DFT results

HSE06 hybrid DFT predicts that Y2HfO5 (Pnma) has a calculated band gap of 5.53 eV. r2SCAN meta-GGA predicts that the Ti2AlN/GaN(000-1) interface has an interfacial energy γ of -1.56 J m⁻². r2SCAN meta-GGA predicts that FeNi12Cu3 (P4/mmm) has an atomic volume of 10.7 Å3/atom. r2SCAN, against HSE06's band edges predicts that an interstitial S atom in pyrochlore scandium disilicate (Fd-3m) has a donor level below the CBM of 3.05 eV, an acceptor level above the VBM of 4.29 eV and a deepest defect transition level, from the nearer of the VBM and CBM of 2.62 eV. r2SCAN+rVV10 shifted to the HSE06 gap gives FrH2Cl (Pmmn) a n∞ of 1.61, a high-frequency dielectric constant of 2.60, an index of refraction at 589 nm of 1.63, a Δn(λ → ∞) of 0.035, a birefringence at a wavelength of 589 nm of 0.037 and an Abbe number (νd) of 47. r2SCAN+rVV10 predicts that perovskite BaZrS3 (Pnma) has an energy above the convex hull of 0.0 meV per atom, a cohesive energy per atom of 5.65 eV per atom and a D_calc of 4.34 g cm⁻³. r2SCAN meta-GGA gives half-Heusler ErNiSb (F-43m) (remark: 4f levels left out) a dE_g/dP of 5.3 meV/GPa, a calculated slope of Eg versus the natural logarithm of volume of -0.54 eV, a calculated aV (lowest direct gap) of -1.74 eV and a K of 103 GPa. r2SCAN meta-GGA predicts that Sc5RhAg4 (P4/mmm) has a ρλ product along the least favorable axis of 14.1 ×10⁻¹⁶ Ω m². r2SCAN meta-GGA predicts that Cu3PSe2S2 (Pmn2_1) has a specific heat capacity at constant volume cV (T = 298 K) of 0.411 kJ/(kg K). vdW-DF2 predicts that MgAuP (P6_3/mmc) (12 GPa) has a DOS within ~0.2 eV of EF of 0.182 states/eV per atom. r2SCAN shifted to the HSE06 gap gives K2HgF4 (Fdd2) a real part of the refractive index for E ∥ a at 589 nm of 1.62, a refractive index n along [010] at λ = 589 nm of 1.60 and a refractive index at 589 nm for light polarized along c of 1.57. GGA-PBEsol predicts that Ba2Ag2HfS5 (C2/m) (remark: doubtful: the gap is so narrow that the bands may be inverted) has a directionally averaged hole effective mass (harmonic mean) of 0.439 m0.